intermetallic CaSn₂Bi₂ (#166), (101̄1) face, 11.6 Å film
functional: r2SCAN meta-GGA
density of states within about 0.2 eV of the Fermi level: 0.419 states/eV per atom

barium lanthanum manganese sulfide (BaLaMn₂S₅) (#123), +0.75% biaxial strain in the (001) plane
functional: vdW-DF-cx
density of states within about 0.2 eV of the Fermi level: 0.337 states/eV per atom
spin polarisation near the Fermi level: -0.62 %
largest spin moment on one atom: 3.865 μB

hafnium nickel silicide (Hf₂Ni₃Si₄) (#164)
functional: SCAN
density of states within about 0.2 eV of the Fermi level: 0.327 states/eV per atom

CrB-type VB (Cmcm), -4.5% uniaxial strain along [010], other dimensions held
functional: mBEEF
density of states within about 0.2 eV of the Fermi level: 0.266 states/eV per atom
mean Fermi velocity: 3.834 10⁵ m/s
energy relative to the unstrained cell: 42.72 meV/atom
uniaxial stress, positive in tension: -35.99 GPa

intermetallic NiAl₂ (#139), (100) face, 6.0 Å film
functional: DFT (PBEsol)
remark: doubtful
density of states within about 0.2 eV of the Fermi level: 0.617 states/eV per atom

NbRuIrCu (Pmmm), +2.4% biaxial strain in the (001) plane
functional: DFT (PBEsol)
density of states within about 0.2 eV of the Fermi level: 0.899 states/eV per atom
mean Fermi velocity: 3.007 10⁵ m/s
energy relative to the unstrained cell: 16.74 meV/atom
mean in-plane stress, positive in tension: 8.142 GPa

intermetallic InAg₄Sn (#12)
functional: WC
density of states within about 0.2 eV of the Fermi level: 0.290 states/eV per atom

intermetallic Ti₂VSn (#123), on the lattice of Ti2TaSn
functional: optB86b-vdW
density of states within about 0.2 eV of the Fermi level: 0.924 states/eV per atom
mean Fermi velocity: 2.661 10⁵ m/s

copper iron antimonide (CuFeSb) (#160), (112̄0) face, 4.1 Å film
functional: HSE06 hybrid DFT
density of states within about 0.2 eV of the Fermi level: 0.162 states/eV per atom
spin polarisation near the Fermi level: 47.43 %
largest spin moment on one atom: 3.412 μB

AgAl₂O₃I (#8)
functional: r2SCAN+D4
density of states within about 0.2 eV of the Fermi level: 0.044 states/eV per atom

titanium nitride (Ti₆N) (#162), +1% biaxial strain in the (0001) plane
functional: MS2
density of states within about 0.2 eV of the Fermi level: 0.747 states/eV per atom

intermetallic BaCa₂LaIr (#123), on the lattice of BaCa2LaNi
functional: DFT (PBEsol)
density of states within about 0.2 eV of the Fermi level: 0.815 states/eV per atom
Drude plasma energy (mean over directions): 2.905 eV
Drude plasma energy (in the basal plane): 3.000 eV
Drude plasma energy (along c): 2.704 eV
resistivity times mean free path, ρλ (mean over directions): 23.00 10⁻¹⁶ Ω m²
resistivity times mean free path, ρλ (in the basal plane): 21.48 10⁻¹⁶ Ω m²

zirconium gold chloride (ZrAuCl₆) (#2), -3% biaxial strain in the (010) plane, other dimensions held
functional: HSE06+D3(BJ)
density of states within about 0.2 eV of the Fermi level: 0.507 states/eV per atom
energy relative to the unstrained cell: 13.17 meV/atom
mean in-plane stress, positive in tension: -3.089 GPa

intermetallic Cd₃Cu (#25)
functional: SOGGA
density of states within about 0.2 eV of the Fermi level: 0.237 states/eV per atom
mean Fermi velocity: 12.87 10⁵ m/s

nickel platinum telluride (NiPt₃Te₄) (#69), +2% biaxial strain in the (001) plane
functional: OFR2
density of states within about 0.2 eV of the Fermi level: 0.152 states/eV per atom

intermetallic WCoRu₃ (#8), +0.5% uniaxial strain along [001]
functional: vdW-DF
density of states within about 0.2 eV of the Fermi level: 1.011 states/eV per atom

intermetallic TiNi₂ (#227)
functional: SCAN+rVV10
density of states within about 0.2 eV of the Fermi level: 1.071 states/eV per atom

intermetallic MgAu₅Cu₄ (#123), (110) face, 9.0 Å film
functional: DFT (PBEsol)
remark: doubtful
density of states within about 0.2 eV of the Fermi level: 0.267 states/eV per atom

barium platinum bismuth antimonide (BaPt₂BiSb) (#11), on the lattice of BaAu2BiSb
functional: DFT (PBEsol)
remark: doubtful
density of states within about 0.2 eV of the Fermi level: 0.576 states/eV per atom

VNbC (R3m)
functional: HSE06 hybrid DFT
density of states within about 0.2 eV of the Fermi level: 0.579 states/eV per atom
mean Fermi velocity: 3.177 10⁵ m/s

intermetallic RhPt₄Al₅ (#83), (101) face, 5.6 Å film
functional: HSE06 hybrid DFT
density of states within about 0.2 eV of the Fermi level: 0.309 states/eV per atom

Zr3C2N (P-3m1)
functional: r2SCAN+SOC
density of states within about 0.2 eV of the Fermi level: 0.167 states/eV per atom

Hf₂CS (#194), on the lattice of Hf2CSe
functional: DFT-LDA
density of states within about 0.2 eV of the Fermi level: 0.186 states/eV per atom

tantalum phosphide (TaP) (#63), +2% biaxial strain in the (001) plane
functional: WC
density of states within about 0.2 eV of the Fermi level: 0.402 states/eV per atom
mean Fermi velocity: 5.149 10⁵ m/s